Simulation summary

monoclinic Cs2CeI4Cl2 (C2/m, No. 12)
functional: r²SCAN+rVV10
volume of the conventional unit cell (Z = 2): 742.9 Å³

tetragonal NiCu2Pt (P4/mmm, No. 123)
functional: r²SCAN
volume of the conventional unit cell: 48.95 Å³
number of formula units Z: 1

tetragonal NaAg2AsO4 (I-42m, No. 121)
functional: r²SCAN+D3(BJ)-ATM
volume of the conventional unit cell (16 atoms): 237.7 Å³

orthorhombic Ge2SiN4 (Imma, No. 74)
functional: PBE
volume of the conventional unit cell (Z = 4): 269.1 Å³

rhombohedral BaAgNiMn3F11 (R3c, No. 161)
functional: r²SCAN
volume of the conventional unit cell (hexagonal axes): 1361 Å³
number of atoms in the cell: 102

rhombohedral silver aluminium sulfide (AgAlS2) (R3m, No. 160)
functional: HSE06
volume of the conventional unit cell (hexagonal axes, 12 atoms): 221.5 Å³
volume per atom: 18.46 Å³

orthorhombic Ru4Rh2CoNiAl8 (Cmmm, No. 65)
functional: PBEsol
volume of the conventional unit cell: 409.6 Å³
number of atoms in the cell: 32

triclinic Ir4P3N5 (P1, No. 1)
functional: SevenNet-l3i5 (machine-learned potential)
volume of the conventional unit cell: 146.0 Å³
number of formula units Z: 1

triclinic Sr8Ni8O23 (P1, No. 1)
functional: r²SCAN+U
volume of the conventional unit cell (39 atoms): 483.2 Å³

tetragonal BaSrO2 (P4/mmm, No. 123)
functional: r²SCANh
volume of the conventional unit cell: 77.12 Å³
number of atoms in the cell: 4

K2GeTe3 (C2/m)
functional: r²SCAN
volume of the conventional unit cell: 961.0 Å³
number of atoms in the cell: 24

orthorhombic Cs3CoFeO5 (Cmcm, No. 63)
functional: r²SCAN+U
volume of the conventional unit cell (Z = 4): 845.6 Å³
volume per atom: 21.14 Å³